First-principles data

| crystal | symmetry | functional | result |
|---|---|---|---|
| ScTiRh5P2 | P4/mmm | r2SCAN meta-GGA | unit cell volume 129.3 Å³; number of formula units Z 1 |
| ZrP2O6F2 | P-3m1 | DFT-LDA | unit cell volume (11 atoms) 145.4 Å³; volume per atom 13.22 Å³ |